Simulation summary

| Formula | Symmetry | System | Method | Result |
|---|---|---|---|---|
| AgAlO₂ (silver aluminate) | No. 194 | +0.75% biaxial strain in the (11-20) plane | DFT-HSE06 | calculated minimum vertical band gap 3.961 eV |
| Ca-Pd-Ag compound CaPd₄Ag₈ | No. 139 | - | DFT-r2SCAN | formation enthalpy -0.17 eV/atom |
| Ba₂SiSe₅ | No. 8 | - | DFT-r2SCAN | powder d_eff 24.2 pm/V; maximum SHG coefficient d for parallel pump and harmonic polarizations 41.8 pm/V; Miller's rule coefficient Δ 0.245 pm/V |
| Y3MgNi2 | P4/mmm | - | DFT-r2SCAN | Bader partial charge averaged over Y sites 1.35 e; Bader partial charge averaged over Mg sites -0.54 e; Bader partial charge averaged over Ni sites -1.76 e |
| half-Heusler TiIrSb | - | gap: HSE06, wavelength: 248, period: 100, width: 30, height: 150 | Meep, on r2SCAN with the gap of HSE06 | wire-grid polarisation extinction ratio for 248 nm light 37.6 dB; wire-grid transmission for the passed polarisation at 248 nm 46 % |
| Sr₂GeSe₂S₂ | No. 40 | hole transport | r2SCAN + SOC | thermopower at 600 K for a doping level of 1e+18 cm⁻³ 711 μV/K; thermopower at 600 K for a doping level of 1e+19 cm⁻³ 512 μV/K; thermopower at 600 K for a doping level of 1e+20 cm⁻³ 316 μV/K; thermopower at 600 K for a doping level of 1e+21 cm⁻³ 132 μV/K |
| rhenium indium hydride (ReIn₂H₅) | No. 107 | - | r2SCAN+rVV10 | average electron effective mass 0.44 m0 |
| AuBF₅ | No. 85 | - | rVV10 | formation enthalpy -2.02 eV/atom |